Formula  Symmetry  Theory  Result
wurtzite CdSe  P63mc  r2SCAN+rVV10  unit cell volume (Z = 2) 114.2 Å³
NbSTe  R3m  rev-vdW-DF2  unit cell volume (hexagonal axes, 9 atoms) 211.7 Å³
Nb₂InC  R-3m  r2SCAN+rVV10  unit cell volume (hexagonal axes, 12 atoms) 191.8 Å³
Cs₃H₂I₃  P-1  r2SCAN+rVV10  unit cell volume 316.3 Å³; number of formula units Z 1; volume per atom 39.54 Å³
LuTl₂InCl₆  R3  HSE  unit cell volume (hexagonal axes, Z = 3) 1038 Å³
Ti₄In₂GaC₂  P6₃/mmc  r²SCAN  unit cell volume 274.1 Å³; number of atoms in the cell 18; volume per atom 15.23 Å³
Al₆PSb₂As₃  Pm  r²SCAN  unit cell volume 294.4 Å³; number of formula units Z 1
CaAg₂Ge₂  I4/mmm  LAK  unit cell volume 217.0 Å³; number of formula units Z 2; volume per atom 21.70 Å³
ZrTa₂N  P4/nmm  LAK  unit cell volume 127.9 Å³; number of formula units Z 2; volume per atom 15.99 Å³
CaAg2In  Fm-3m  GGA-PBEsol  unit cell volume (16 atoms) 332.4 Å³
TaTiW₂Mo₂  I4/mmm  GGA-PBEsol  unit cell volume 377.3 Å³; number of atoms in the cell 24
LaZrSi₃  P6₃/mmc  GGA-PBEsol  unit cell volume 205.2 Å³; number of atoms in the cell 10